Calculated properties

AgSc2O6P (P2_1/c) / PET-MAD, harmonic, on a structure that the potential relaxed and DFT didn't / upper-to-lower edge frequency ratio of the lowest phonon band gap (machine-learning potential, 1 if no gap) 1.05 / vibrational zero-point energy calculated with a machine learning force field 75.2 meV atom⁻¹ / vibrational entropy at 298 K from a machine-learning potential 196 J/(mol K)
Hf2NbFe (P-3m1) / PET-OMat, harmonic, on a structure that the potential relaxed and DFT didn't / upper-to-lower edge frequency ratio of the lowest phonon band gap (machine-learning potential, 1 if no gap) 1 / vibrational zero-point energy calculated with a machine learning force field 25.3 meV atom⁻¹ / vibrational entropy at 298 K from a machine-learning potential 153.2 J/(mol K)
La3InTe6 (P21212) / a learned potential, harmonic, on a structure that the potential relaxed and DFT didn't / upper-to-lower edge frequency ratio of the lowest phonon band gap (machine-learning potential, 1 if no gap) 1.13 / vibrational zero-point energy calculated with a machine learning force field 19.1 meV atom⁻¹ / vibrational entropy at 298 K from a machine-learning potential 449 J/(mol K)
N2OP7F35 (P3m1) / a learned potential, harmonic, on a structure that the potential relaxed and DFT didn't / upper-to-lower edge frequency ratio of the lowest phonon band gap (machine-learning potential, 1 if no gap) 1.9 / vibrational zero-point energy calculated with a machine learning force field 82.9 meV atom⁻¹ / vibrational entropy at 298 K from a machine-learning potential 1161 J/(mol K)
calcium sulfate (CaSO4) (P6_222) / a learned potential, harmonic, on a structure that the potential relaxed and DFT didn't / upper-to-lower edge frequency ratio of the lowest phonon band gap (machine-learning potential, 1 if no gap) 1.22 / vibrational zero-point energy calculated with a machine learning force field 93.2 meV atom⁻¹ / vibrational entropy at 298 K from a machine-learning potential 106.8 J/(mol K) [measured: standard entropy = 108.4 J/(mol K) (soluble β, 298.15 K)]
MoLa3As5 (P2_1/c) / PET-MAD, harmonic, on a structure that the potential relaxed and DFT didn't / upper-to-lower edge frequency ratio of the lowest phonon band gap (machine-learning potential, 1 if no gap) 1.09 / vibrational zero-point energy calculated with a machine learning force field 26.1 meV atom⁻¹ / vibrational entropy at 298 K from a machine-learning potential 335.7 J/(mol K)
ZrCa2O3 (Pm) / PET-MAD, harmonic, on a structure that the potential relaxed and DFT didn't / upper-to-lower edge frequency ratio of the lowest phonon band gap (machine-learning potential, 1 if no gap) 1 / vibrational zero-point energy calculated with a machine learning force field 54.1 meV atom⁻¹ / vibrational entropy at 298 K from a machine-learning potential 128.4 J/(mol K)
Zn2Sr2SiN4 (C2/c) / PET-MAD, harmonic, on a structure that the potential relaxed and DFT didn't / upper-to-lower edge frequency ratio of the lowest phonon band gap (machine-learning potential, 1 if no gap) 1.04 / vibrational zero-point energy calculated with a machine learning force field 63.2 meV atom⁻¹ / vibrational entropy at 298 K from a machine-learning potential 206.1 J/(mol K)
ZrHf2GeO8 (I-42m) / a learned potential, harmonic, on a structure that the potential relaxed and DFT didn't / upper-to-lower edge frequency ratio of the lowest phonon band gap (machine-learning potential, 1 if no gap) 1.02 / vibrational zero-point energy calculated with a machine learning force field 74.4 meV atom⁻¹ / vibrational entropy at 298 K from a machine-learning potential 210 J/(mol K)
WNbGaO6 (P2_1) / PET-MAD, harmonic, on a structure that the potential relaxed and DFT didn't / upper-to-lower edge frequency ratio of the lowest phonon band gap (machine-learning potential, 1 if no gap) 1.02 / vibrational zero-point energy calculated with a machine learning force field 70.5 meV atom⁻¹ / vibrational entropy at 298 K from a machine-learning potential 158.4 J/(mol K)
Co2NbSi (P63/mmc) / PET-MAD, harmonic, on a structure that the potential relaxed and DFT didn't / upper-to-lower edge frequency ratio of the lowest phonon band gap (machine-learning potential, 1 if no gap) 1.27 / vibrational zero-point energy calculated with a machine learning force field 43.7 meV atom⁻¹ / vibrational entropy at 298 K from a machine-learning potential 100.8 J/(mol K)
CrHf2Ge2TaN8 (P222_1) / a learned potential, harmonic, on a structure that the potential relaxed and DFT didn't / upper-to-lower edge frequency ratio of the lowest phonon band gap (machine-learning potential, 1 if no gap) 1 / vibrational zero-point energy calculated with a machine learning force field 74.4 meV atom⁻¹ / vibrational entropy at 298 K from a machine-learning potential 245 J/(mol K)